DFT results

1. Mg$_{3}$Pt$_{4}$Ga [I4/mmm]: r2SCAN volume per atom 15.2 A^3/atom
2. (10-11)-oriented Ni$_{3}$Cu$_{2}$ surface [R-3m], 4.3 Å film: PET-OMat-S (machine-learned potential) specific surface energy 2.07 J m-2
3. Li$_{3}$AgH$_{4}$Se$_{2}$S$_{2}$ [P2], 2 + 2 superlattice: HSEsol calculated E$_{g}$ 3.46 eV
4. In2Au4SbBi [I4/mmm], neutral Au-on-Sb antisite, 32-atom cell: optB88-vdW D(E) averaged from about 0.4 eV below to about 0.4 eV above E$_{F}$ 0.411 states/eV per atom
5. (1 0 -1)-oriented TiVO$_{4}$ surface [P2$_{1}$/c], outermost layer 2 O, subsurface TiV, from the bulk band edges: r²SCAN+U VBM depth below vacuum 6.85 eV
6. SnGe$_{3}$Si$_{6}$ [I-4m2], -3% uniaxial strain along [110]: optB88-vdW strain energy E$_{s}$ 6.209 meV per atom, uniaxial stress (tension positive) -2.801 GPa
7. CaMg$_{7}$ [P-6m2]: r2SCAN absorption cross section per particle volume (C$_{abs}$/V) for a small sphere immersed in water, 400 to 700 nm 11 μm²/μm³, absorption cross section per particle volume (C$_{abs}$/V) for a small sphere immersed in water, 700 to 1350 nm 1.3 μm²/μm³
8. HgPbS$_{2}$ [P-4m2], at 0.5 GPa: N12 (remark: without LO-TO splitting) maximum zone-center phonon frequency (no LO-TO splitting) 257 1/cm
9. SrRuTeO$_{6}$ [P312], at 300 K: r2SCAN median mean free path of heat-carrying phonons 28 nm, median speed of heat-carrying phonons 2.8 km/s, median relaxation time of heat-carrying phonons 8.7 ps
10. alpha-titanium nitride bromide, at 300 K: r²SCAN+rVV10 median group velocity of heat-carrying phonons along the direction of highest thermal conductivity 3.4 km/s, κ-weighted median phonon lifetime for transport along the most conductive direction 11 ps
11. Sr6As2PN [P21/c]: r²SCAN+rVV10 energy above the convex hull 41 meV per atom, cohesive energy 3.80 eV/atom, theoretical density 4.02 g/cm^3
12. Sr$_{3}$Ga$_{2}$O$_{6}$ [I4/mmm], Sr vacancy (V$_{\mathrm{Sr}}$), site 4e at 0 0 0.18: r²SCAN with HSE06 band edges (remark: further charges may be stable) (1−/2−) thermodynamic transition level above the valence band edge 0.82 eV, (1−/2−) thermodynamic transition level below the conduction band edge 2.03 eV